Simulation summary

We ran r2SCAN on NaAcMo<sub>2</sub>O<sub>8</sub> (I-4, no. 82) and found that its ΔH<sub>f</sub> is -2.64 eV atom⁻¹. When valence-band holes in Sr<sub>4</sub>HfTi<sub>3</sub>O<sub>12</sub> (Cmmm, no. 65) is calculated with r2SCAN + SOC, the Seebeck coefficient S at T = 600 K and doping concentration 1e+18 cm⁻³ is 804 μV K⁻¹, the Seebeck coefficient S at T = 600 K and doping concentration 1e+19 cm⁻³ is 606 μV K⁻¹, the Seebeck coefficient S at T = 600 K and doping concentration 1e+20 cm⁻³ is 408 μV K⁻¹ and the Seebeck coefficient S at T = 600 K and doping concentration 1e+21 cm⁻³ is 214 μV K⁻¹. We ran r2SCAN+rVV10 on samarium metaphosphate (C222<sub>1</sub>, no. 20) and found that its ρ<sub>calc</sub> is 3.82 g/cm3 and its energy above the convex hull of competing phases is -8 meV per atom. We ran AM05 on alpha-cesium chloride and found that its longitudinal sound speed c<sub>l</sub> is 2.52 km s⁻¹, its v<sub>T</sub> is 1.42 km s⁻¹ and its characteristic Debye temperature Θ is 139 K. As measured, CsCl (Pm-3m) has a longitudinal speed of sound of 2.809 km/s (CsCl type, 298 K, Hill average from single-crystal constants, ultrasonic pulse), a transverse speed of sound of 1.585 km/s (CsCl structure, polycrystal, derived from elastic constants and density, VRH average) and a Debye temperature of 174 K (CsCl type, calorimetric).